| formula | space group | theory | remark | result |
|---|---|---|---|---|
| trigonal ordered InSe0.75S0.25 | No. 156 | PBE+D3 | - | unit cell volume 237.3 Å³; number of atoms in the cell 8 |
| tetragonal SrAl2Te4 | No. 97 | BEEF-vdW | - | cell volume (14 atoms) 489.4 Å³; volume per atom 34.96 Å³ |
| trigonal Sr2SiMnO6 | No. 164 | CHGNet 0.3.0 (machine-learned potential) | not the ground state | unit cell volume (Z = 1) 125.0 Å³ |
| Ti3FeRu5Si3 | Imm2 | r²SCAN+rVV10 | - | volume of the conventional unit cell (Z = 2) 308.7 Å³; volume per atom 12.86 Å³ |
| tetragonal Sc3Pd2Ni | No. 123 | PBEsol | - | conventional cell volume (Z = 1) 100.2 Å³; volume per atom 16.70 Å³ |
| tetragonal TiCr2In | No. 129 | r2SCAN | - | cell volume 132.7 Å³; number of formula units Z 2 |
| tetragonal UAsTe | No. 129 | HISS | - | volume of the unit cell (6 atoms) 153.0 Å³; volume per atom 25.50 Å³ |
| orthorhombic Sr2MgAs2 | No. 36 | MACE-MPA-0 (machine-learned potential) | - | cell volume V (20 atoms) 577.4 Å³; volume per atom 28.87 Å³ |
| Rb2Cd2OSe2 | C2/m | MACE-MPA-0 (machine-learned potential) | - | volume of the unit cell 394.7 Å³; number of formula units Z 2; volume per atom 28.19 Å³ |
| trigonal BaNb2F6 | No. 162 | PET-MAD-S 1.6 (machine-learned potential) | - | cell volume V 136.5 Å³; number of formula units Z 1 |
| trigonal ZrMoWO8 | No. 156 | vdW-DF-cx+U | - | volume of the conventional unit cell (Z = 1) 178.9 Å³ |
| MgHfIrIn | F-43m | r2SCAN | - | cell volume V 282.9 Å³; number of formula units Z 4; volume per atom 17.68 Å³ |